First-principles data

Task: estimate the MACE-MPA-0 (machine-learned potential) result for IrRu3O8 [Cmmm].
Answer: cell volume 263.9 Å³ and number of formula units Z 2

Q: What does DFT-r2SCAN give for W12Si23Bi4As [I4/mmm]?
A: The unit cell volume is 2496 Å³ and the number of formula units Z is 4.

Q: What does DFT-PBEsol give for Sr2ScTaO6 [P4/mmm]?
A: The cell volume V is 132.0 Å³ and the number of formula units Z is 1.

Task: estimate the r2SCAN+D3(BJ) result for Hf3GeO8 [Pmmm].
Answer: cell volume V (Z = 1) 141.1 Å³